crystal & symmetry & system & theory & remark & result & lab value \\
\hline
O$_3$TiZn & Fddd & - & HSE06 hybrid DFT & - & calculated minimum direct band gap 4.38 eV; crystal density 4.85 g/cm³; energy relative to the most stable decomposition products 38 meV per atom & O3TiZn (R-3): band gap 3.1 eV, density 5.12 g/cm³ (298 K) \\
Ag$_2$MnO$_6$Te & P6$_3$22 & - & r²SCAN+U+rVV10 & - & maximum local moment m$_{max}$ 2.64 Bohr magnetons; J$_s$ 0.00 T; min(E$_{non}$-FM) − E$_{FM}$ -1 meV per magnetic atom & - \\
GaO$_8$RuSr$_4$ & Cmmm & - & r2SCAN meta-GGA & without LO-TO splitting & highest-frequency Γ mode without LO–TO splitting 788 cm-1 & - \\
F$_2$Mn & Pbcn & neutral hydrogen interstitial ($\mathrm{H_{i}}$), 24-site supercell & PBEsol+DMFT & - & largest long-lived d-shell local moment in the paramagnetic state 4.924 Bohr magnetons; largest instantaneous d-electron local moment 4.931 Bohr magnetons & - \\
Ca$_2$CrO$_6$W & P$\bar{1}$ & - & r²SCAN+U shifted to the HSE06 gap & - & calculated E$_{onset}$ − E$_g$ 0.70 eV; direct optical absorption onset E$_{onset}$ at 10 μm⁻¹ 1.69 eV; direct contribution to the absorption coefficient at 589 nm 0.71 per μm; ideal solar cell efficiency η (thickness L = 0.5 μm, direct absorption) 10.5 % & - \\
Zn2HgPI3 & Pm & - & PET-OMAD-S (machine-learned potential) & - & Voigt–Reuss–Hill shear modulus 10.17 GPa; VRH-averaged elastic modulus E 26.37 GPa; ν$_H$ 0.297; longitudinal sound velocity v$_l$ (polycrystalline) 2.522 km s⁻¹; transverse wave speed c$_T$ in a polycrystalline solid 1.355 km s⁻¹; θ$_D$^el 142.1 K & - \\
AsCdInS & R3m & - & r2SCAN meta-GGA & - & band gap E$_g$ neglecting spin-orbit coupling (r2SCAN) 0.58 eV & - \\
Er$_5$NiPb$_3$ & P6$_3$/mcm & (0001) face, Er$_2$Ni-terminated, with Er$_3$Pb$_3$ beneath & r2SCAN meta-GGA & - & workfunction 2.59 eV & - \\